We ran GGA-PBEsol on Bi4 Pd1 Pt3 in #164 and found that its magnetic moment is 0.00 μB per formula unit.
We ran r2SCAN meta-GGA on Ba3 F4 P2 in #13 and found that its magnetic moment is 0.00 μB per formula unit.
We ran PW91+U on CsMnI3 in P63/mmc and found that its magnetic moment is 0.00 μB per formula unit.
We ran HSE06 hybrid DFT on RhCuAs in Pnma and found that its magnetic moment is 0.00 μB per formula unit.
We ran r2SCAN+rVV10 on Ba2 Cu2 Se5 U1 in #12 and found that its magnetic moment is 2.0 μB per formula unit.
When Fe9 Ge2 Zn1 in #139 is calculated with r2SCAN meta-GGA, the magnetic moment is 22.91 μB per formula unit.
When A15 Ta3Sb is calculated with r2SCAN meta-GGA, the magnetic moment is 0.00 μB per formula unit.
When Mo1 Se6 V2 in #12 is calculated with r2SCAN+rVV10, the magnetic moment is 0.00 μB per formula unit.
We ran r2SCAN meta-GGA on Al3 Pt1 Sc3 Si2 in #189 and found that its magnetic moment is 0.00 μB per formula unit.
When As1 Sb2 Se2 in #12 is calculated with r2SCAN+D4, the magnetic moment is 0.00 μB per formula unit.
We ran r2SCAN meta-GGA on Dy1 Pd2 Si2 in #139 (remark: 4f moments left out) and found that its magnetic moment is 0.00 μB per formula unit.
We ran r2SCAN meta-GGA on Ca1 Cd1 F6 Sr1 in #44 and found that its magnetic moment is 0.00 μB per formula unit.
We ran r2SCAN+U on Ni2 O6 Ru1 Sc1 in #146 (remark: the magnetic order is undecided) and found that its magnetic moment is 1.0 μB per formula unit.
When SrRuO4 in I41/a is calculated with r2SCAN meta-GGA, the magnetic moment is 0.00 μB per formula unit.
We ran r2SCAN meta-GGA on Mn3 Mo1 N4 in #121 and found that its magnetic moment is 0.00 μB per formula unit.
We ran PBEsol+SOC on β-manganese monoboride and found that its magnetic moment is 1.84 μB per formula unit.
We ran GGA-PBE on Ag1 F7 Ir1 in #74 and found that its magnetic moment is 2.16 μB per formula unit.
When manganese(II,III) oxide (Mn3O4) in #141 is calculated with r2SCAN+U, the magnetic moment is 0.00 μB per formula unit.
When vanadium disulfide (VS2) in #186 is calculated with r2SCAN+rVV10 (remark: other calculations of this phase find no net moment), the magnetic moment is 1.00 μB per formula unit.
We ran optB86b-vdW on Ge2SiAs3 in C2/m and found that its magnetic moment is 0.00 μB per formula unit.
We ran r2SCAN meta-GGA on spinel cadmium gallate and found that its magnetic moment is 0.00 μB per formula unit.
We ran r2SCANh on O14 Sm1 Ti4 Y3 in #166 (remark: 4f moments left out) and found that its magnetic moment is 0.00 μB per formula unit.
We ran GGA-PBEsol on Bi7 H2 Ta1 in #12 and found that its magnetic moment is 0.00 μB per formula unit.
We ran r2SCAN meta-GGA on Al3 Ni1 Si2 Y3 in #189 and found that its magnetic moment is 0.00 μB per formula unit.
When chromium diselenide (CrSe2) in #205 is calculated with r2SCAN+rVV10 (remark: another spin order may be lower), the magnetic moment is 2.15 μB per formula unit.
When Cd1 O4 Tc1 in #15 is calculated with r2SCAN meta-GGA, the magnetic moment is 0.00 μB per formula unit.
We ran r2SCAN meta-GGA on Ca2ZrO4 in Cmc21 and found that its magnetic moment is 0.00 μB per formula unit.
We ran HSE06 hybrid DFT on Ni1 O3 Sc1 in #62 (remark: another spin order may be lower) and found that its magnetic moment is 1.0 μB per formula unit.
When C4 U1 Zr3 in #13 is calculated with r2SCAN meta-GGA, the magnetic moment is 0.00 μB per formula unit.
We ran r2SCAN meta-GGA on LiMg3Pd8Sn4 in Pm-3m and found that its magnetic moment is 0.00 μB per formula unit.
We ran r2SCAN meta-GGA on Co4As3P9 in R3 and found that its magnetic moment is 0.00 μB per formula unit.
We ran GGA-PBEsol on AlB2-type TiB2 in P6/mmm and found that its magnetic moment is 0.00 μB per formula unit.